Calculated properties

Compound, System, Functional, Remark, Transition level (1−/1+) above Ev [eV], Transition level (1−/1+) below Ec [eV]
orthorhombic lanthanum tantalate, interstitial hydrogen atom (H_i), DD-RSH-CAM, "The perfect crystal gains by a distortion that a defect or a carrier set off in another calculation, so it is probably unstable at 0 K, and these numbers are for the undistorted form", 4.68, 1.46